Computed values

bixbyite In2O3 (Ia-3), interstitial Cl by DD-RSH-CAM (remark: further charges may be stable) => zero phonon line (hole capture at charge -1) 2.60 eV, relaxation energy (hole capture at charge -1) 1.25 eV, mean phonon energy (hole capture at charge -1) 42 meV, lower bound on the Huang Rhys factor (hole capture at charge -1) 30.2, classical barrier to nonradiative capture (hole capture at charge -1) 0.36 eV, emission peak if radiative (hole capture at charge -1) 1.35 eV
monoclinic BiO4Y (C2/c, No. 15), 300 K by DFT-r2SCAN => lattice thermal conductivity 4.1 W/(m K), isotopically pure lattice thermal conductivity 4.1 W/(m K), lattice thermal conductivity in 100 nm grains 3.0 W/(m K), lattice thermal diffusivity 1.6 mm²/s, isochoric heat capacity 2.50 MJ/(m³ K), heat capacity weighted anharmonic linewidth percent of frequency 2.7
TiCr3Te8 (R-3m), sheet, 1 layer by rev-vdW-DF2 => net moment 0.6 μB per atom
hexagonal Ca5Ir3O12 (P-62m, No. 189), 300 K by DFT-r2SCAN => median speed (heat carriers along the worst direction) 2.4 km/s, median lifetime (heat carriers along the worst direction) 25 ps
LaGaO3/KTa0.25Nb0.75O3 heterojunction on a (001) KTa0.25Nb0.75O3 substrate by a dielectric-dependent hybrid+SOC => hole barrier from the first layer into the second -0.114 eV, computed first layer's gap 5.449 eV, computed second layer's gap 3.019 eV
triclinic Al19CrO30 (P1, No. 1) by r2SCAN+U shifted to the HSE06 gap => refractive index at long wavelengths 1.72, electronic permittivity 2.95, refractive index at 589 nm 1.73, birefringence at long wavelengths 0.010, birefringence at 589 nm 0.011, Abbe number 86
tetragonal InMgPd14 (P4/mmm, No. 123) by DFT-r2SCAN => nearest neighbours (Pd–Pd) 2.77 Å, nearest neighbours (Mg–Pd) 2.78 Å, nearest neighbours (Pd–In) 2.78 Å
MgZrGaAl (Pmmm) by DFT-r2SCAN => energy of formation -0.4 eV per atom
orthorhombic Ba2GeIn (Amm2, No. 38) by DFT-r2SCAN => mean Bader basin volume (Ba) 33.2 Å³, mean Bader basin volume (In) 41.3 Å³, mean Bader basin volume (Ge) 41.6 Å³
Sc2NbN3 (Pnma) by DFT-r2SCAN => daylight through a 10 nm film 75 %, width of hyperbolic range 0.00 eV, mean interband ε2 from 800 to 2500 nm 19
chalcopyrite CuInS2 by HSE06+SOC => undoped Seebeck coefficient with scattering by density of states (900 K) -636 μV/K
cubic PdRuScSn (F-43m, No. 216) by DFT-r2SCAN => interband ε2 (0.5 eV) 38, interband ε2 (0.75 eV) 21, interband ε2 (1 eV) 21, interband ε2 (1.25 eV) 17, interband ε2 (1.5 eV) 14, interband ε2 (2 eV) 14
monoclinic BiNa2S4Sc (P2/m, No. 10) by MACE-MPA-0 (machine-learned potential) => bulk modulus 44 GPa
orthorhombic OsP2(101) on top of cubic InP(100) by r2SCAN+rVV10 => shortest distance across 2.12 Å, interface dipole -0.678 eV
monoclinic CFe2Si2Y2 (C2/m, No. 12) by DFT-r2SCAN (remark: without LO-TO splitting) => top optical phonon 829 cm⁻¹
rhombohedral Cs2N2Te (R-3m, No. 166) by r2SCAN+rVV10 => energy of formation -0.8 eV per atom
Ag2ZnBr4 (I-42m) by r2SCAN+rVV10 => mean Bader charge (Ag) 0.48 e, mean Bader charge (Zn) 1.02 e, mean Bader charge (Br) -0.50 e
orthorhombic InLa2Ru (Amm2, No. 38) by DFT-r2SCAN => energy of formation -0.4 eV per atom
YMgGa (P-62m) by DFT-r2SCAN => density 4.50 g/cm³, energy above competing phases -50 meV/atom, cohesive energy 3.47 eV/atom, states at Fermi level 0.11 per eV per atom
rhombohedral Sc2NbMo2C4H (R3m, No. 160) by DFT-PBEsol => volume 11 Å³ per atom
GeV2S4 (C2/m) by DFT-r2SCAN => largest spin moment within a sphere 1.64 μB
ScMg3In (R3m) by DFT-r2SCAN => electrons per atom (filled shells, Sc 3d) 2.1, band centre from the Fermi level (filled shells, Sc 3d) -1.23 eV, electrons per atom (filled shells, In 5s) 1.5, band centre from the Fermi level (filled shells, In 5s) -5.89 eV, electrons per atom (filled shells, In 5p) 3.4, band centre from the Fermi level (filled shells, In 5p) -2.51 eV
tetragonal CoNi2Pd (P4/mmm, No. 123) by r2SCAN+SOC => orbital moments (spins along c, Co) 0.082 μB, orbital moments (spins along c, Ni) 0.050 μB, orbital moments (spins along a, Co) 0.078 μB, orbital moments (spins along a, Ni) 0.056 μB
(110)-oriented L21 AlHfNi2 surface, 4.3 Å slab by HSE12s+SOC => computed band gap 0.0 eV [observed: bulk AlHfNi2 (Heusler, Fm-3m): band gap 0 eV (a metal, no gap)]
zircon-type O4SiZr, complex of silicon-site phosphorus and a silicon vacancy by PBE0 (remark: the host may rearrange around P_Si–v_Si(+2); P_Si–v_Si(+1) can rearrange into a lower defect; the host may rearrange around P_Si–v_Si(+1); P_Si–v_Si can rearrange into a lower defect; a lower state of P_Si–v_Si(+2) may be missing) => transition level above valence band (+2/+1) 1.74 eV
CaV2O6 (C2/m) by PBE+U (remark: it relaxed far from the starting structure) => computed band gap 2.9 eV
tetragonal RaTe2 (I4/mcm, No. 140) by r2SCAN+rVV10 => energy of formation -1.4 eV per atom
TaNbFe2Sb2 (Pm) by DFT-r2SCAN => energy above hull 0.0 meV/atom, cohesive energy 5.02 eV/atom, density 10.07 g/cm³, formation energy with spin-orbit coupling -0.219 eV/atom
triclinic Ag2CuF8La (P-1, No. 2) by r2SCAN+U => states at the Fermi level per eV per atom of its element (Ag 4d) 1.63, states at the Fermi level per eV per atom of its element (La 5d) 0.027, states at the Fermi level per eV per atom of its element (La 4f) 0.012, states at the Fermi level per eV per atom of its element (Cu 3d) 0.029, states at the Fermi level per eV per atom of its element (F 2p) 0.17
Pd2CuIn (Fm-3m) by DFT-r2SCAN => nearest neighbours (Pd–Cu) 2.71 Å, nearest neighbours (Pd–In) 2.71 Å
tetragonal Ge2Rh4Y (P4_2/mnm, No. 136) by DFT-HSE06 => density of states within about 0.4 eV of the Fermi level 0.447 states/eV per atom
Ba2ZnCd3Ge4 (C222), on the lattice of Ba2MgCd3Ge4 by PET-MAD-S 1.6 (machine-learned potential) => lowest optical phonon at the zone centre (negative if imaginary) 28.51 cm⁻¹